First-principles data

At the r2SCAN meta-GGA level, TeSO6 (#148) shows a cell volume (hexagonal axes, 24 atoms) of 227.3 Å³ and a volume per atom of 9.470 Å³.

At the r2SCAN+rVV10 level, Hg4Te3S (#215) shows a cell volume of 258.5 Å³ and a number of formula units Z of 1.

At the DFT (PBEsol) level, lead tin titanium oxide (Pb2SnTiO6) (#123) shows a cell volume of 128.1 Å³, a number of formula units Z of 1 and a volume per atom of 12.81 Å³.

According to DFT (PBEsol), intermetallic YAu (#63) has a cell volume (8 atoms) of 184.5 Å³.

At the r2SCAN meta-GGA level, Ir7Al (Fm-3m) shows a cell volume (Z = 4) of 453.6 Å³.

At the r2SCAN+rVV10 level, Hg2Fr3Cl2F5 (#139) shows a cell volume of 574.8 Å³ and a number of atoms in the cell of 24.

At the Tersoff (force field) level, SiGe (#166) shows a cell volume (hexagonal axes) of 255.2 Å³ and a number of atoms in the cell of 12.

According to r2SCAN meta-GGA, Ca2RuSi2 (C2/m) has a cell volume (20 atoms) of 415.2 Å³ and a volume per atom of 20.76 Å³.

At the vdW-DF3-opt2 level, palladium aluminum fluoride (PdAlF6) (#12) shows a cell volume (Z = 2) of 195.1 Å³.

According to HSE06 hybrid DFT, MgBe7C4 (P-43m) has a cell volume (12 atoms) of 89.66 Å³.

According to r2SCAN meta-GGA, intermetallic Ba2Ag6ZnSn (#166) has a cell volume (hexagonal axes) of 779.4 Å³ and a number of formula units Z of 3.

At the DFT-LDA level, Bi4Te3Se3 (#166) shows a cell volume (hexagonal axes) of 909.7 Å³ and a number of atoms in the cell of 30.

According to HSE06 hybrid DFT, Ti2VMo9 (Immm) has a cell volume of 363.3 Å³ and a number of atoms in the cell of 24.

At the DFT (PBEsol) level, intermetallic PdIn (#166) shows a cell volume (hexagonal axes) of 102.8 Å³ and a number of atoms in the cell of 6.

According to optB88-vdW, RhSn (P63/mmc) has a cell volume of 80.07 Å³, a number of atoms in the cell of 4 and a volume per atom of 20.02 Å³.

At the r2SCAN meta-GGA level, zirconium cobalt silicide (Zr2CoSi) (#38) shows a cell volume (8 atoms) of 140.1 Å³.

At the r2SCAN meta-GGA level, ZrTi5 (C2/c) shows a cell volume (Z = 4) of 436.1 Å³.

According to CHGNet 0.3.0 (machine-learned potential), TaPV2O10 (Pm) (remark: doubtful: it relaxed to a cell whose proportions differ from the given one's by over 8%) has a cell volume of 180.9 Å³, a number of atoms in the cell of 14 and a volume per atom of 12.92 Å³.

According to r2SCAN+rVV10, FrFeF6 (R-3m) has a cell volume (hexagonal axes) of 412.4 Å³, a number of atoms in the cell of 24 and a volume per atom of 17.18 Å³.

At the r2SCAN+U level, KMn2(PO4)3 (R-3) shows a cell volume (hexagonal axes, Z = 6) of 1261 Å³.

At the r2SCAN meta-GGA level, barium palladium silicide (BaPd3Si5) (#160) shows a cell volume (hexagonal axes, 27 atoms) of 520.0 Å³.

At the DFT-LDA level, CrGe2 (Fmmm) shows a cell volume of 156.4 Å³ and a number of atoms in the cell of 12.

According to PW91, intermetallic Y2ZnCu (#225) has a cell volume (Z = 4) of 350.4 Å³.

According to DFT (PBEsol), rock-salt SrS (#225) has a cell volume of 213.4 Å³, a number of atoms in the cell of 8 and a volume per atom of 26.67 Å³.